Computed values

## La₂Pt₄CuSn₃ [P4̄m2, no. 115]
r²SCAN results
PDOS(EF) of lanthanum 5d orbitals per eV per atom of La: 0.66
PDOS(EF) of lanthanum 4f orbitals per eV per atom of La: 0.078
PDOS(EF) of platinum 5d orbitals per eV per atom of Pt: 0.29
PDOS(EF) of copper 3d orbitals per eV per atom of Cu: 0.13
PDOS(EF) of tin 5s orbitals per eV per atom of Sn: 0.034
PDOS(EF) of tin 5p orbitals per eV per atom of Sn: 0.44

## InSn₃ [P6̄m2, no. 187]
r²SCAN results
absorptive part of the interband relative permittivity at 0.5 eV: 165
absorptive part of the interband relative permittivity at 0.75 eV: 116
absorptive part of the interband relative permittivity at 1 eV: 77
absorptive part of the interband relative permittivity at 1.25 eV: 63
absorptive part of the interband relative permittivity at 1.5 eV: 32
absorptive part of the interband relative permittivity at 2 eV: 16

## rocksalt indium(II) selenide
r2SCAN+rVV10 results
volume per atom: 24.8 Å³/atom

## Sn₆H₁₂N₃OP [R3m, no. 160]
r2SCAN+D3(BJ) results
volume per atom: 16.4 Å³/atom

## Cmcm HfSi₂(010)/P6₃mc AlN(112̄0)
r2SCAN+rVV10 results
smallest cross-interface atomic separation: 2.14 Å

## Sc₆GeP₂S₃ [C2/m, no. 12]
r²SCAN results
product of resistivity and electron mean free path along the least favourable axis: 20.8 ×10⁻¹⁶ Ω m²

## the interface of β-Si3N4 on Si(111)
HSE results
remark: an idealized interface; this method failed its lab check
band offset VBM(Si₃N₄) − VBM(Si): -1.31 eV
band offset CBM(Si₃N₄) − CBM(Si): 3.44 eV

## hexagonal dysprosium ferrite [P6₃cm, no. 185]
r²SCAN results
remark: 4f moments left out
magnetic moment: 0.00 Bohr magnetons per atom

## ZnHg₃STe₃ [R3m, no. 160]
HSE results
remark: doubtful: it includes the strain energy of another functional's geometry
enthalpy of formation: -0.31 eV per atom

## InAlSb₂ [I4̄2d, no. 122], Sb-on-In antisite (Sb(In))
DD-RSH-CAM results
remark: further charges may be stable
(2+/+) double donor level below the conduction band: 1.01 eV
(+/0) donor level above the valence band: 0.78 eV
(+/0) donor level below the conduction band: 0.64 eV

## Ca₂GeS₄ [Fddd, no. 70]
r2SCAN+rVV10 results
modulus of rigidity: 20.7 GPa
tensile modulus: 54.8 GPa
Poisson ratio: 0.32
density ρ: 2.70 g cm⁻³
inverse volume compressibility: 51.1 GPa
AU: 0.55
experiment: Ca2GeS4 (orthorhombic, Pnma): density = 2.66 g/cm³ (calculated from X-ray cell)

## ammonium metaarsenite [P2₁/c, no. 14]
r2SCAN+rVV10 results
remark: without LO-TO splitting
highest optical phonon frequency at Γ: 3224 cm⁻¹

## Rb₂BeSnTe₄ [Fddd, no. 70], 119Sn Mössbauer spectrum
r2SCAN+rVV10 results
isomer shift at Sn nuclei (CaSnO₃ or SnO₂ standard): 1.73 mm/s
quadrupole splitting ΔEQ of Sn: 0.06 mm/s
principal EFG component Vzz at the Sn site: -0.68 ×10²¹ V/m²
EFG asymmetry (Sn): 0.63

## PdS2 [C2/m], electrons
HSE06+SOC results
Seebeck coefficient at 300 K and a carrier concentration of 1e+18 cm⁻³: -545 μV/K
Seebeck coefficient at 300 K and a carrier concentration of 1e+19 cm⁻³: -348 μV/K
Seebeck coefficient at 300 K and a carrier concentration of 1e+20 cm⁻³: -164 μV/K
Seebeck coefficient at 300 K and a carrier concentration of 1e+21 cm⁻³: -53 μV/K

## V₂PdCu [P4/mmm, no. 123], on the lattice of V2NiCu
GGA-PBEsol results
N(E) within ~0.2 eV of EF: 0.940 states/eV per atom
average electron speed at the Fermi level: 3.711 10⁵ m/s
directionally averaged bare plasma frequency: 6.084 eV
in-plane Drude plasma frequency: 6.644 eV
c-axis Drude plasma frequency: 4.772 eV
(ρλ)_avg over directions: 5.982 10⁻¹⁶ Ω m²

## Pt₂CuIn [Fm3̄m, no. 225]
PET-OMat-S (machine-learned potential) results
lowest zone-centre optic mode frequency (negative when imaginary): 81.56 cm⁻¹

## SrBi₂SiO₆ [Cmc2₁, no. 36]
r²SCAN results
enthalpy of formation: -2.26 eV per atom

## K2SrNb6F18 [R-3]
r2SCAN shifted to the HSE06 gap results
calculated optical absorption onset relative to Eg: 0.00 eV
photon energy at which the direct absorption coefficient reaches 10 μm⁻¹: 2.23 eV
coefficient of direct absorption for 589 nm light: 0.00 per μm
theoretical maximum power conversion efficiency of a 0.5 μm thick solar cell from direct absorption: 8.0 %

## cubic Laves phase LuAl2 [Fd-3m]
r²SCAN results
mean net atomic charge of Lu from Bader analysis: 1.30 e
mean net atomic charge of Al from Bader analysis: -0.65 e

## lithium hexathiohypodiphosphate [P3̄m1, no. 164], Se incorporated on the S sublattice (Se(S)), site 6i at 0.23 0.77 0.24
r2SCAN with HSE06 band edges results
remark: further charges may be stable
FWHM at 300 K of the luminescence from electron capture by a centre of charge +1: 0.44 eV

## Mn(SO₄)Cl [C2/c, no. 15]
r2SCAN+U results
Curie–Weiss temperature: 20 K

## BaCu4S3 [Cmcm], K on Ba's site
r2SCAN with HSE06 band edges results
remark: The perfect crystal gains by a distortion that a defect or a carrier set off in another calculation, so it is probably unstable at 0 K, and these numbers are for the undistorted form
(0/−) acceptor level above the valence band: 0.01 eV
(0/−) acceptor level below the conduction band: 0.87 eV

## LiFe(AsO₄)(OH) [P1̄, no. 2]
r2SCAN+U results
B/G: 1.64
vl: 6.21 km/s
transverse speed of sound: 3.60 km/s
average speed of sound: 4.00 km/s
Debye characteristic temperature: 545 K
theoretical minimum κL: 1.6 W/(m K)

## orthorhombic diantimony triselenide, neutral Se vacancy (V(Se)), site 4c at 0.05 0.25 0.63, Se-rich
r2SCAN+rVV10 results
formation energy: 1.67 eV